Computed values

crystal & symmetry & system & method & remark & result \\
\hline
D022 vanadium trialuminide & - & - & HSE06+D3 & - & volume per atom 14 Å3/atom \\
Ba$_{3}$Sc$_{4}$O$_{9}$ & #166 & Fe$_{\mathrm{Sc}}$, 6c site at fractional coordinates (0, 0, 0.28), growth optimized for forming this defect & r2SCAN with HSE06 band edges & further charges may be stable & formation energy E$_{f}$ of the defect with charge 0 for a Fermi level at the top of the valence band 0.56 eV; formation energy E$_{f}$ of the defect with charge -1 for a Fermi level at the top of the valence band 3.98 eV \\
LiAgAl$_{2}$S$_{4}$ & #82 & - & DFT (r2SCAN) & - & m$_{e}$* 0.30 mₑ \\
IrTeSe2 & P1 & - & DFT (r2SCAN) & - & interband absorption onset energy 0.84 eV; absorptance averaged over the solar spectrum in the opaque limit 57 %; visible light transmittance of a 10 nm film 26 %; width of the hyperbolic region 0.00 eV; average interband contribution to Im(ε) in the 800–2500 nm range 4.7 \\
VAu$_{2}$ on top of 6H-SiC (000$\bar{1}$) & - & - & DFT (r2SCAN) & - & specific interface energy γ$_{i}$ 1.29 J m-2 \\
CsScMnI$_{6}$ & #149 & - & DFT (LDA) & - & maximum local spin moment 4.516 μB \\
Sr3HgPtO6 & R-3c & - & hybrid DFT (HSE06) & - & calculated minimum direct band gap 2.72 eV; calculated band gap including spin-orbit coupling 2.43 eV; calculated E$_{g}$^dir (with SOC) 2.52 eV \\
Sc$_{4}$BiSb$_{3}$ & #139 & - & r2SCAN+rVV10 & - & interband ε$_{2}$ at 3 eV 15; interband ε$_{2}$ at 5 eV 7.3 \\
NaAgMoBr$_{6}$ & #163 & - & r2SCAN+U+rVV10 & - & DOS effective mass m$_{d}$* of the conduction band 0.81 mₑ; effective DOS N$_{c}$ (T = 300 K) 1.8e+19 per cm³; gap to the next-higher conduction band in the same spin channel 0.05 eV; exchange splitting between the conduction band minima of the two spin channels 1.85 eV; effective mass of a hole (m*$_{h}$) 1.8 mₑ; density of states effective mass of holes 3.5 mₑ \\
TiP$_{2}$S$_{6}$ (100)/Si (100) stack & - & - & r2SCAN+rVV10 & - & interfacial work of separation 0.730 J m-2; minimum distance across the interface d$_{min}$ 2.17 Å; interface dipole 0.409 eV \\
NaDySe$_{2}$ & #166 & conduction electrons & hybrid DFT (HSE06) & - & peak τ-scaled power factor σS²/τ at 300 K 12 ×10¹⁰ W/(m K² s); peak τ-scaled power factor σS²/τ at 600 K 33 ×10¹⁰ W/(m K² s); peak τ-scaled power factor σS²/τ at 900 K 61 ×10¹⁰ W/(m K² s) \\
Rb$_{3}$Ag$_{2}$NiBr$_{9}$ & #164 & - & hybrid DFT (HSE06) & - & calculated bandgap energy 0.0 eV \\